DFT results

r2SCAN+rVV10 run on film of tetragonal AlInAs2(100) [zincblende (110)] on orthorhombic ScAlN2(110) [wurtzite (10-10)], fit 4 finished: work of separation W_sep = 1.50 J/m^2, minimum atom–atom distance between film and substrate = 1.86 Å, interfacial dipole energy = 2.17 eV
r2SCAN run on Ni2MoSi2 (space group #127) finished: Ni quadrupolar coupling magnitude = 7.06 MHz, highest-frequency Ni NQR line = 3.71 MHz, Vzz at the Si nucleus = 2.38 ×10²¹ V/m², asymmetry parameter η of the Si EFG tensor = 0.54